Within r2SCAN with HSE06 band edges, a Ba-site vacancy in BaSr2GaO4F in I4/mcm, #140 (in the growth that favours it most) is found to have a formation energy with Fermi level at valence band top (charge +2) of 4.01 eV, a formation energy with Fermi level at valence band top (charge +1) of 4.63 eV, a formation energy with Fermi level at valence band top (charge 0) of 3.79 eV, a formation energy with Fermi level at valence band top (charge -1) of 4.38 eV and a formation energy with Fermi level at valence band top (charge -2) of 5.81 eV.
Within r2SCAN, DyZn12 in I4/mmm, #139 is found to have a mean Bader basin volume (Dy) of 17.3 Å³ and a mean Bader basin volume (Zn) of 14.9 Å³.
Neutral antisite Zn on the Ge sublattice in Cu9Zn2Ge in P4/mmm, #123 (48-atom cell, from the pure elements) was studied in r2SCAN+D3(BJ)-ATM, where its formation energy equals -0.33 eV.
Within HSE06, Na3Gd(BO3)2 in P21/c, #14 is found to have a theoretical least direct gap of 5.64 eV.
Within PBEsol, NaAlS2 in R-3m (on the lattice of AgAlS2) is found to have a lowest optical phonon at the zone centre (negative if imaginary) of -155.5 cm⁻¹, a mean electronic relative permittivity of 5.405, a long-wavelength refractive index (mean over directions) of 2.325 and a birefringence (extraordinary less ordinary index) of -0.200.
Sr2Rh3Pt in R-3m was studied in r2SCAN, where its states at the Fermi level equals 0.76 per eV per atom.
Within r2SCAN, ScMgRh4Ga2 in P4/mmm is found to have a formation energy of -0.90 eV/atom.
Within r2SCAN+rVV10, NiSe2Br in C2/m, #12 is found to have a plasma frequency of 2.07 eV, a rms Fermi velocity of 3.02 ×10⁵ m/s, a resistivity times mean free path of 37.0 ×10⁻¹⁶ Ω m², a lowest plasma frequency of 0.70 eV, a highest plasma frequency of 2.79 eV and a resistivity times mean free path along best axis of 20.3 ×10⁻¹⁶ Ω m².
Within r2SCAN, Sc4AuCBi in Cmcm, #63 is found to have an absorption of a small sphere in water (400 to 700 nm) of 14 μm²/μm³ and an absorption of a small sphere in water (700 to 1350 nm) of 6.3 μm²/μm³.
Within r2SCAN+rVV10, the trigonal Pd3P2S8(0001)/rhombohedral Ba2NF(0001) interface is found to have a work of separation of 0.276 J/m² and a shortest distance across of 3.08 Å.
TlCa2PuBr8 in P2/m, #10 was studied in r2SCAN+U, where its sizes of spin moments (with spin-orbit coupling, Pu) equals 4.65 μB and its net spin moment (with spin-orbit coupling) equals 4.86 μB per formula unit.
Within r2SCAN with HSE06 band edges, antisite Mg on the Zn sublattice in MgZnO2 in Pmc21, #26 (in the growth that favours it most) is found to have a formation energy with Fermi level at valence band top (charge 0) of 0.15 eV.
Within r2SCAN+rVV10, BaAg2GeTeS3 in P1, #1 is found to have an elastic constant (C11) of 49.7 GPa, an elastic constant (C12) of 30.0 GPa, an elastic constant (C13) of 20.1 GPa, an elastic constant (C22) of 57.1 GPa, an elastic constant (C23) of 33.0 GPa and an elastic constant (C33) of 67.6 GPa.
TiGa2Sn2 in Pn-3m, #224 was studied in r2SCAN, where its net magnetic moment equals 0.00 μB/atom.
Within r2SCAN+rVV10, the double perovskite Ca3WO6(10-1)/cubic InSb(110) interface is found to have a work of separation of 0.68 J/m², a shortest distance across of 2.03 Å and an interface dipole of -0.73 eV.
Within r2SCAN, AlSiSe in R-3m, #166 is found to have a net magnetic moment of 0.00 μB/atom.